Formula & Space group & System & Functional & Remark & Result \\
\hline
monoclinic Be$_2$ZnSe$_3$ & Cc & Zn-on-Se antisite ($\mathrm{Zn_{Se}}$), site at 0.1 0.42 0.37, multiplicity 4, Wyckoff letter a & r2SCAN with HSE06 band edges & further charges may be stable & (1+/2+) charge transition level above the VBM 1.32 eV; (1+/2+) charge transition level below the CBM 2.21 eV; (0/1+) charge transition level above the VBM 1.90 eV; (0/1+) charge transition level below the CBM 1.64 eV; (1−/0) charge transition level above the VBM 2.44 eV; (1−/0) charge transition level below the CBM 1.10 eV \\
Mg2CdZnS4 & I-42m & Cd vacancy & HSE & further charges may be stable & (0/2+) charge transition level above the VBM 1.02 eV; (0/2+) charge transition level below the CBM 2.43 eV; (2−/0) charge transition level above the VBM 1.46 eV; (2−/0) charge transition level below the CBM 2.00 eV \\
rhombohedral silver tantalate (AgTaO$_3$) & R-3c & vanadium-for-Ta substitution & r2SCAN with HSE06 band edges & further charges may be stable & (3+/4+) charge transition level above the VBM 0.59 eV; (3+/4+) charge transition level below the CBM 2.78 eV; (2+/3+) charge transition level above the VBM 0.92 eV; (2+/3+) charge transition level below the CBM 2.46 eV; (0/2+) charge transition level above the VBM 1.01 eV; (0/2+) charge transition level below the CBM 2.36 eV \\
trigonal ordered Ba$_{0.5}$Ca$_{0.5}$CO$_3$ & P321 & native Ca interstitial ($\mathrm{Ca_{i}}$) & HSE & further charges may be stable & (0/2+) charge transition level above the VBM 3.81 eV; (0/2+) charge transition level below the CBM 2.29 eV \\
Ag2BiSbSe4 & Imma & N on Se's site, site 8h at 0 0.0 0.25 & DD-RSH-CAM & - & (1−/0) charge transition level above the VBM 0.00 eV; (1−/0) charge transition level below the CBM 0.62 eV \\
monoclinic Ir$_3$Ta$_2$MgSb$_3$ & Cc & H in an interstitial position ($\mathrm{H_{i}}$) & HSE & - & (1−/1+) charge transition level above the VBM 1.03 eV; (1−/1+) charge transition level below the CBM 0.49 eV \\
monoclinic Ga$_2$InTe$_3$ & C2/m & Br-for-Te substitution ($\mathrm{Br_{Te}}$), 4i site at (0.47, 0, 0.68) & r2SCAN+rVV10 with HSE06 band edges & - & (1−/1+) charge transition level above the VBM 0.92 eV; (1−/1+) charge transition level below the CBM 0.69 eV \\
CuScS2 & P3m1 & interstitial H & DD-RSH-CAM & - & (1−/1+) charge transition level above the VBM 1.38 eV; (1−/1+) charge transition level below the CBM 0.89 eV \\